At the r2SCAN+U+rVV10 level, Rb3Na3MnBr8 [R-3m] shows an average electron effective mass of 0.40 m_0.
At the r²SCAN level, ordered Zr0.5Ti0.5O2 [I41/a, #88] shows an average electron effective mass of 2.70 m_0.
At the r²SCAN level, Fr4K2ICl5 [P-3m1, #164] shows an average electron effective mass of 0.43 m_0.
According to r²SCAN, IrPTe [P213, #198] has an average electron effective mass of 0.74 m_0.
At the r²SCAN level, ScPS2 [Cm] shows an average electron effective mass of 0.43 m_0.
At the r2SCAN+rVV10 level, C6H4N2O10Zn [C2/c, #15] shows an average electron effective mass of 25.00 m_0.
According to optB88-vdW, Cs2CdSnTeSe3 [Cm] (on the lattice of Cs2ZnSnTeSe3) (remark: doubtful) has an average electron effective mass of 0.54 m_0.
According to optB86b-vdW, CdIn4P4Se [R3m, #160] has an average electron effective mass of 0.03 m_0.
At the GGA-PBEsol level, strontium tin titanium oxide (SrSn3Ti4O12) [Amm2, #38] (-1% uniaxial strain parallel to [010]) (remark: doubtful) shows an average electron effective mass of 1.15 m_0.
At the GGA-PBEsol level, Bi2Sb4O8S [P-1, #2] shows an average electron effective mass of 0.55 m_0.
According to r²SCAN, Al3P2As [Pmn21, #31] (remark: doubtful) has an average electron effective mass of 0.32 m_0.
At the r²SCAN level, Li3Ge3P7 [P21/m, #11] shows an average electron effective mass of 0.38 m_0.